| crystal | symmetry | functional | remark | result |
|---|---|---|---|---|
| LaLiO2 | P21/c | r²SCAN | - | total magnetic moment 0.00 μB/formula unit |
| WMoCo6 | P-6m2 | PBEsol | other calculations of this phase find no net moment | net moment 1.65 μB/formula unit |
| PtTi2V | P42/mmc | r²SCAN | - | net magnetic moment per formula unit 0.00 μB |
| N8RbSr3 | P4/nmm | r²SCAN+rVV10 | - | magnetic moment 0.00 μB per formula unit |
| Co4Sn12Y | Im-3 | r²SCAN | - | total magnetic moment 0.00 μB/formula unit |
| NaPbSbTe3 | Pmn21 | r²SCAN+rVV10 | - | net moment 0.00 μB/formula unit |
| CrNa2O6Os | Fm-3m | r²SCAN | - | magnetic moment 1.92 μB per formula unit |
| MgN2Nb2 | P-3m1 | vdW-DF-cx | - | net magnetic moment per formula unit 0.00 μB |
| Co2GaGe | Fm-3m | r²SCAN | - | net moment 1.46 μB/formula unit |
| Se6TiVZr | R3 | HSE06 | another spin order may be lower | total spin moment per formula unit 1.27 μB |
| BaS4SnSr | Ama2 | PBE | - | total magnetic moment 0.00 μB per formula unit |
| Cr3N4Zr | Cmmm | PBEsol | another spin order may be lower | net moment 7.95 μB per formula unit |